At the r²SCAN level, Sr2H3I (P-3m1) shows a magnetic moment of 0.00 μB per formula unit.

At the HSE12s level, Mn2HfTeO8 (Cmmm) (remark: another spin order may be lower) shows a magnetic moment of 7.01 μB per formula unit.